Computed values

Compound & Symmetry & Functional & Remark & Result \\
\hline
Ca3GeO5 & P-43m & r²SCAN+D3(BJ)-ATM & - & unit cell volume (9 atoms) 127.9 Å³ \\
monoclinic Hg$_6$TeS$_2$Se$_3$ & #5 & PBE & - & volume of the conventional unit cell 735.2 Å³; number of atoms in the cell 24; volume per atom 30.63 Å³ \\
tetragonal Os$_2$Ir$_3$Ga$_2$Al$_7$ intermetallic & #118 & r2SCAN & - & unit cell volume (56 atoms) 814.8 Å³ \\
monoclinic C$_4$H$_{10}$Bi & #14 & r²SCAN+rVV10 & - & conventional cell volume (Z = 4) 573.6 Å³ \\
chalcopyrite CuInSe2 & I-42d & PET-OMat-S+D3(BJ) (machine-learned potential) & - & conventional cell volume 389.4 Å³; number of formula units Z 4; volume per atom 24.34 Å³ \\
tetragonal GeCSi$_6$O$_{16}$ & #81 & SevenNet-0 (machine-learned potential) & - & unit cell volume (Z = 1) 337.1 Å³ \\
tetragonal MgAg$_2$F$_8$ (magnesium silver fluoride) & #97 & vdW-DF-cx & - & cell volume V (22 atoms) 287.6 Å³ \\
NaCrSi2O6 & C2/c & vdW-DF3-opt2 & - & volume of the unit cell 421.6 Å³; number of formula units Z 4; volume per atom 10.54 Å³ \\
orthorhombic HFeS$_2$ & #63 & LDA & doubtful & volume of the unit cell 207.2 Å³; number of formula units Z 4 \\
Cd2TiSnO6 & R3 & PBE & - & unit cell volume (hexagonal axes, Z = 3) 391.7 Å³; volume per atom 13.06 Å³ \\
orthorhombic Na$_2$LiMnAs$_2$ (sodium lithium manganese arsenide) & #72 & r2SCAN & - & volume of the unit cell (Z = 4) 497.0 Å³ \\
tetragonal K$_2$CaCl$_4$ (potassium calcium chloride) & #139 & TPSS & - & unit cell volume 465.2 Å³; number of formula units Z 2; volume per atom 33.23 Å³ \\
tetragonal LiReSbBi & #139 & MACE-MPA-0 (machine-learned potential) & - & volume of the conventional unit cell 356.1 Å³; number of atoms in the cell 16; volume per atom 22.25 Å³ \\
sphalerite-type cadmium(II) selenide & - & MACE-MPA-0 (machine-learned potential) & - & volume of the conventional unit cell (Z = 4) 242.4 Å³ \\
rhombohedral VNbSi$_2$ (vanadium niobium silicide) & #166 & PBEsol & - & conventional cell volume (hexagonal axes) 182.9 Å³; number of atoms in the cell 12; volume per atom 15.24 Å³ \\
monoclinic NaBiO$_2$ (sodium bismuth oxide) & #11 & r2SCAN & - & conventional cell volume (Z = 2) 145.0 Å³ \\
Zr3TiC2Pb2 & P3m1 & optB88-vdW & - & unit-cell volume (8 atoms) 144.1 Å³ \\
beta-lead monoxide & #57 & rev-vdW-DF2 & - & volume of the conventional unit cell (8 atoms) 157.2 Å³; volume per atom 19.65 Å³ \\
Ag4PbSI4 & P3m1 & r2SCAN & - & volume of the conventional unit cell 332.2 Å³; number of atoms in the cell 10 \\
trigonal TiCrSe$_2$ (titanium chromium selenide) & #162 & LDA & doubtful & unit cell volume (Z = 3) 185.8 Å³ \\
cubic Mn$_2$CuAl intermetallic & #225 & r2SCAN & - & unit-cell volume (16 atoms) 217.1 Å³ \\
triclinic CuMg$_{23}$Mo$_7$ReN$_{32}$ & #1 & r²SCANh & - & cell volume 812.2 Å³; number of atoms in the cell 64 \\
monoclinic Sr$_2$InTaO$_6$ (strontium indium tantalum oxide) & #12 & r2SCAN & - & cell volume (Z = 2) 268.8 Å³ \\
tetragonal VAu$_3$Cu$_2$ intermetallic & #123 & HSE06 & not the ground state; doubtful & volume of the unit cell 89.40 Å³; number of atoms in the cell 6; volume per atom 14.90 Å³ \\
trigonal ZrSSe & #164 & LDA & - & conventional cell volume 133.8 Å³; number of formula units Z 2; volume per atom 22.30 Å³ \\
orthorhombic Mo$_3$WPt$_8$ intermetallic & #71 & PET-OMat-S (machine-learned potential) & - & cell volume V 373.9 Å³; number of formula units Z 2; volume per atom 15.58 Å³ \\
monoclinic SnSe$_2$O$_6$ & #14 & SCAN+rVV10 & - & unit cell volume (18 atoms) 262.8 Å³ \\
trigonal Sn$_6$SiC & #156 & PET-MAD-S 1.6 (machine-learned potential) & - & volume of the conventional unit cell 226.2 Å³; number of atoms in the cell 8; volume per atom 28.27 Å³ \\
monoclinic AgZn$_5$Al$_4$ intermetallic & #12 & r2SCAN & - & conventional cell volume 308.0 Å³; number of atoms in the cell 20 \\
Sn2Si4C5Ge & Cm & LDA & - & volume of the conventional unit cell (Z = 2) 312.3 Å³; volume per atom 13.01 Å³ \\
orthorhombic Hf$_2$TiVO$_8$ (hafnium titanium vanadium oxide) & #21 & PET-OMat-S (machine-learned potential) & - & unit-cell volume (24 atoms) 309.6 Å³ \\
orthorhombic Ca$_4$Cu$_5$O$_{10}$ (calcium copper oxide) & #67 & r2SCAN & - & cell volume 928.0 Å³; number of atoms in the cell 76; volume per atom 12.21 Å³ \\